{"compound": "ordered NiGa0.5Al0.5", "space_group": "P4/mmm, no. 123", "method": "revTPSS", "conventional cell volume (4 atoms) [Å³]": 46.87, "volume per atom [Å³]": 11.72}
{"compound": "Ta3Al5", "space_group": "Fmm2", "method": "OFR2", "volume of the conventional unit cell [Å³]": 525.3, "number of atoms in the cell": 32, "volume per atom [Å³]": 16.42}